Calculated properties

## monoclinic K$_3$IBr$_6$ [P2$_1$/c, #14]
r2SCAN+rVV10 results
minimum I–Br interatomic distance: 2.71 Å
minimum K–Br interatomic distance: 3.14 Å

## monoclinic AgRbCsP [P2$_1$/m, #11]
r2SCAN+rVV10 results
minimum Ag–P interatomic distance: 2.44 Å
minimum Rb–P interatomic distance: 3.49 Å
minimum Cs–Rb interatomic distance: 3.60 Å

## monoclinic Eu$_5$Li$_2$O$_8$ [C2/m, #12]
r²SCAN results
minimum Li–O interatomic distance: 1.85 Å
minimum Eu–O interatomic distance: 2.23 Å

## Y4Co2Pd [Cm]
r²SCAN results
Co–Co nearest-neighbor distance: 2.30 Å
minimum Y–Co interatomic distance: 2.74 Å
minimum Co–Pd interatomic distance: 2.82 Å
minimum Y–Pd interatomic distance: 2.83 Å

## trigonal Hf$_2$UBa$_3$O$_9$ [P$\bar{3}$m1, #164]
r2SCAN+U results
minimum Hf–O interatomic distance: 2.07 Å
minimum U–O interatomic distance: 2.23 Å
minimum Ba–O interatomic distance: 2.98 Å

## tetragonal InVCo$_2$ [P4/mmm, #123]
r²SCAN results
minimum Co–V interatomic distance: 2.48 Å
minimum Co–In interatomic distance: 2.74 Å

## YbAcON [Pca21]
r²SCAN results
minimum Yb–O interatomic distance: 2.22 Å
minimum Yb–N interatomic distance: 2.30 Å
minimum Ac–N interatomic distance: 2.51 Å

## Rb3WF6 [P4/mnc]
r2SCAN+U results
minimum W–F interatomic distance: 2.08 Å
minimum Rb–F interatomic distance: 2.66 Å

## orthorhombic Sn$_4$Au$_4$Sr$_3$ [Immm, #71]
r²SCAN results
minimum Au–Sn interatomic distance: 2.71 Å
minimum Sr–Au interatomic distance: 3.46 Å
minimum Sr–Sn interatomic distance: 3.49 Å

## MgMnPd2 [I4/mmm]
r²SCAN results
minimum Mg–Pd interatomic distance: 2.72 Å
minimum Mn–Pd interatomic distance: 2.72 Å

## monoclinic AuNpO$_8$Te$_2$ [C2/m, #12]
r2SCAN+rVV10 results
minimum Np–O interatomic distance: 1.76 Å
minimum Te–O interatomic distance: 1.87 Å
minimum Au–O interatomic distance: 2.03 Å

## anti-Th3P4-type Y$_4$Sb$_3$
r2SCAN+rVV10 results
minimum Y–Sb interatomic distance: 3.08 Å

## orthorhombic NbTl$_5$S$_4$Cl$_2$ [Amm2, #38]
r2SCAN+rVV10 results
minimum Nb–S interatomic distance: 2.27 Å
minimum Tl–S interatomic distance: 3.03 Å
minimum Tl–Cl interatomic distance: 3.04 Å

## C5H5ON3 [P-1]
r2SCAN+rVV10 results
minimum H–N interatomic distance: 1.01 Å
minimum C–H interatomic distance: 1.08 Å
minimum C–O interatomic distance: 1.24 Å
minimum C–N interatomic distance: 1.33 Å

## triclinic C$_{34}$H$_{28}$Cl$_4$Cu$_2$N$_2$O$_8$ [P$\bar{1}$, #2]
r2SCAN+rVV10 results
minimum H–C interatomic distance: 1.08 Å
minimum C–O interatomic distance: 1.26 Å
minimum N–C interatomic distance: 1.33 Å
C–C nearest-neighbor distance: 1.39 Å
minimum C–Cl interatomic distance: 1.78 Å
minimum Cu–O interatomic distance: 1.96 Å

## hexagonal Sn$_2$In$_3$RuY$_3$ [P$\bar{6}$2m, #189]
r²SCAN results
minimum Ru–In interatomic distance: 2.82 Å
minimum Y–Ru interatomic distance: 2.94 Å
minimum In–Sn interatomic distance: 2.97 Å

## cubic Mn$_4$MoTi [F$\bar{4}$3m, #216]
r²SCAN results
Mn–Mn nearest-neighbor distance: 2.45 Å
minimum Mo–Mn interatomic distance: 2.88 Å
minimum Ti–Mn interatomic distance: 2.88 Å

## orthorhombic BiSnSc$_4$O [Cmcm, #63]
r²SCAN results
minimum Sc–O interatomic distance: 2.13 Å
minimum Sc–Sn interatomic distance: 2.94 Å
minimum Sc–Bi interatomic distance: 3.03 Å

## triclinic C$_{16}$H$_{15}$NO$_3$ [P$\bar{1}$, #2]
r2SCAN+rVV10 results
minimum C–H interatomic distance: 1.08 Å
C–C nearest-neighbor distance: 1.34 Å
minimum C–O interatomic distance: 1.37 Å
minimum C–N interatomic distance: 1.47 Å

## monoclinic C$_8$H$_{12}$Cl$_3$N$_5$Os [C2/c, #15]
r2SCAN+rVV10 results
minimum N–H interatomic distance: 1.02 Å
minimum C–H interatomic distance: 1.08 Å
minimum C–N interatomic distance: 1.34 Å
minimum Os–N interatomic distance: 1.63 Å
minimum H–Cl interatomic distance: 2.28 Å
minimum Os–Cl interatomic distance: 2.36 Å

## Er7IrI12 [R-3]
r2SCAN+rVV10 results
minimum Er–Ir interatomic distance: 2.64 Å
minimum Er–I interatomic distance: 3.00 Å

## C2H9Ag2N2S3Sb [Pc]
r2SCAN+rVV10 results
minimum N–H interatomic distance: 1.02 Å
minimum C–H interatomic distance: 1.09 Å
minimum H–S interatomic distance: 2.35 Å
minimum Sb–S interatomic distance: 2.43 Å
minimum Ag–S interatomic distance: 2.45 Å

## rhombohedral Al$_7$Pd$_2$Zr$_3$ [R$\bar{3}$m, #166]
r²SCAN results
minimum Pd–Al interatomic distance: 2.56 Å
Al–Al nearest-neighbor distance: 2.60 Å
minimum Zr–Pd interatomic distance: 3.06 Å
minimum Zr–Al interatomic distance: 3.07 Å

## orthorhombic Au$_2$ThGd [Pmn2$_1$, #31]
r²SCAN results
Au–Au nearest-neighbor distance: 3.03 Å
minimum Th–Au interatomic distance: 3.05 Å
minimum Gd–Au interatomic distance: 3.06 Å